{"compound": "monoclinic C₉H₄N₂O₄Pb", "space_group": "P2₁/c", "method": "HSE06", "calculated monolayer band gap [eV]": 4.35}
{"compound": "rhombohedral BaCaBiI", "space_group": "R3̄m", "method": "HSE06", "calculated monolayer band gap [eV]": 2.36}
{"compound": "AgAu2F12", "space_group": "P-1", "method": "HSE06", "calculated monolayer band gap [eV]": 2.50}
{"compound": "As4Se2S3", "space_group": "C2/c", "method": "HSE06", "calculated monolayer band gap [eV]": 1.62}